Ca3YSc8O16 in Pm by r²SCAN => unit cell volume (Z = 1) 328.2 Å³, volume per atom 11.72 Å³
In$_{2}$CrWO$_{8}$ (indium chromium tungsten oxide) in Cmmm, #65 by r2SCAN+U => volume of the conventional unit cell 281.0 Å³, number of formula units Z 2
Zn7CuO8 in P4/mmm by HISS => unit cell volume (16 atoms) 153.2 Å³, volume per atom 9.575 Å³
CoVO$_{3}$ (cobalt vanadium oxide) in Cmcm, #63 by PBEsol (remark: doubtful) => cell volume V 266.3 Å³, number of atoms in the cell 20, volume per atom 13.31 Å³
GaN$_{4}$ (gallium nitride) in C2/m, #12 by PET-OMat-S (machine-learned potential) => cell volume V 98.44 Å³, number of formula units Z 2, volume per atom 9.844 Å³
Zn2SSe in P-4m2 by PBE => cell volume 87.35 Å³, number of atoms in the cell 4
intermetallic Gd$_{3}$Pd$_{5}$RhIn$_{3}$ in Imm2, #44 by PBEsol => volume of the unit cell 452.5 Å³, number of formula units Z 2
In2GaN3 in Cmc21 by PBEsol => unit-cell volume 335.8 Å³, number of formula units Z 4
Pt$_{2}$Cm$_{5}$O$_{12}$ in C2/m, #12 by r²SCAN => unit cell volume (38 atoms) 538.5 Å³
cubic BaF2 in Fm-3m by LAK => unit cell volume 241.3 Å³, number of formula units Z 4
GaAl$_{2}$As$_{3}$ (gallium aluminum arsenide) in P3m1, #156 by PET-OMAD-S+D3(BJ) (machine-learned potential) => volume of the unit cell 133.1 Å³, number of atoms in the cell 6
Cr$_{47}$C$_{48}$P in P$\bar{6}$2m, #189 by PBEsol => volume of the unit cell 772.8 Å³, number of formula units Z 1
Rb$_{2}$InCuCl$_{6}$ (rubidium indium copper chloride) in Fm$\bar{3}$m, #225 by PBEsol => conventional cell volume (40 atoms) 1001 Å³
YBi2InO6 in P21/c by r²SCAN => unit cell volume (Z = 2) 287.4 Å³
intermetallic KMgBi in P4/nmm, #129 by PBEsol => volume of the unit cell 198.0 Å³, number of atoms in the cell 6
NaGdTiGeO$_{6}$ in P$\bar{1}$, #2 by r2SCAN+U => volume of the unit cell 214.6 Å³, number of atoms in the cell 20
Zn$_{4}$Cr$_{3}$Sb(P$_{2}$O$_{7}$)$_{4}$ in P1, #1 by HSE06 => cell volume V 553.1 Å³, number of formula units Z 1
Ca$_{3}$Ga$_{2}$P$_{4}$ (calcium gallium phosphide) in C2/c, #15 by r2SCAN0 => unit cell volume (Z = 4) 799.0 Å³
PbSrHfSnO$_{6}$ in P4/mmm, #123 by PBE => cell volume V 284.0 Å³, number of atoms in the cell 20
Zn$_{5}$SSe$_{2}$Te$_{2}$ in Imm2, #44 by Stillinger-Weber (force field) => unit cell volume 491.0 Å³, number of atoms in the cell 20
Ca$_{2}$ZrTiO$_{6}$ (calcium zirconium titanium oxide) in I4/m, #87 by WC => cell volume V 241.4 Å³, number of atoms in the cell 20
CaGdTiMoO6 in P21 by r2SCAN+U => unit cell volume (20 atoms) 240.4 Å³
Cd$_{2}$Y$_{4}$Au$_{4}$ZnAgIn$_{6}$ in Imm2, #44 by HSE06 => conventional cell volume (36 atoms) 804.9 Å³
Mg$_{2}$ZnO$_{3}$ (magnesium zinc oxide) in P4/nmm, #129 by vdW-DF2 => volume of the unit cell 121.8 Å³, number of atoms in the cell 12, volume per atom 10.15 Å³